We ran r²SCAN on zircon-type ScVO4 and found that its unit cell volume is 281.0 Å³ and its number of formula units Z is 4.
We ran PBE on VAu (space group P4/mmm) and found that its unit cell volume is 31.96 Å³ and its number of atoms in the cell is 2.
We ran B3LYP on rock salt PbSe and found that its unit cell volume (Z = 4) is 249.4 Å³.
When Cs3CeY2Te6 (space group C2/m) is calculated with r2SCAN+rVV10, the unit cell volume is 958.8 Å³ and the number of formula units Z is 2.
We ran MACE-MPA-0 (machine-learned potential) on InGaN2 (space group P3m1) and found that its unit cell volume is 111.2 Å³ and its number of formula units Z is 2.
We ran r²SCAN on Ga3P2Sb (space group P3m1) and found that its unit cell volume is 138.6 Å³ and its number of atoms in the cell is 6.
When wurtzite ZnSe (space group P63mc) is calculated with PBEsol+D3, the unit cell volume is 86.60 Å³ and the number of atoms in the cell is 4.
When Ga3AlN3P (space group P3m1) is calculated with PBEsol, the unit cell volume is 105.6 Å³ and the number of atoms in the cell is 8.